{"compound": "rubidium thallium fluoride (Rb5TlF6)", "space_group": "No. 12", "method": "DFT (r2SCAN)", "m_e* [m0]": 1.30}
{"compound": "Pt3TeO8", "space_group": "No. 186", "method": "DFT (r2SCAN)", "m_e* [m0]": 1.30}
{"compound": "paraelectric barium monoaluminate", "system": "+1.2% uniaxial strain parallel to [0001]", "method": "DFT (PBEsol)", "m_e* [m0]": 0.43}
{"compound": "Au3TaSSe3", "space_group": "No. 160", "method": "DFT (r2SCAN)", "m_e* [m0]": 0.20}
{"compound": "Nd2Te4O11", "space_group": "No. 15", "method": "DFT (r2SCAN)", "m_e* [m0]": 2.00}
{"compound": "ZnIn2GeO6", "space_group": "No. 146", "method": "DFT (LDA)", "m_e* [m0]": 0.19}
{"compound": "C12H11NO4", "space_group": "No. 2", "method": "r2SCAN+rVV10", "m_e* [m0]": 6.30}
{"compound": "indium aluminum chromium selenide (In2AlCrSe6)", "space_group": "No. 15", "method": "DFT (r2SCAN)", "m_e* [m0]": 1.40}
{"compound": "CdPb2HgSTe3", "space_group": "Pm", "method": "DFT (PBEsol)", "m_e* [m0]": 0.42}
{"compound": "C6H26As2Mn3N8S6", "space_group": "No. 2", "method": "r2SCAN+rVV10", "m_e* [m0]": 2.00}
{"compound": "ordered In0.75Ga0.25Se", "space_group": "No. 63", "method": "HISS", "m_e* [m0]": 0.40}
{"compound": "AsCrF6", "space_group": "R-3", "method": "r2SCAN+rVV10", "m_e* [m0]": 1.09}